{"compound": "AlPd8Si2", "space_group": "C2/m", "method": "DFT-r2SCAN", "ħω_p [eV]": 4.95, "Fermi velocity vF (rms) [×10⁵ m/s]": 5.96, "ρλ [×10⁻¹⁶ Ω m²]": 12.6, "ωp,min [eV]": 4.40, "Drude plasma energy (maximum over directions) [eV]": 5.37, "best-axis ρλ [×10⁻¹⁶ Ω m²]": 11.3}
{"compound": "BaTa3Se6", "space_group": "P63/mcm", "method": "r2SCAN+rVV10", "density of states at the Fermi energy [per eV per atom]": 0.40}